Simulation summary

Compound & Symmetry & Method & Result \\
\hline
ZnC$_6$H$_2$O$_4$N$_2$·2H$_2$O & P-1 & r2SCAN+rVV10 & shear modulus G 15.3 GPa; Young modulus 39.7 GPa; Poisson ratio 0.30; mass density 2.32 g/cc; inverse volume compressibility 19.1 GPa; elastic anisotropy (universal index) 6.5 \\
alpha-GeS & - & r2SCAN+rVV10 & shear modulus G 24 GPa; Young modulus 56 GPa \\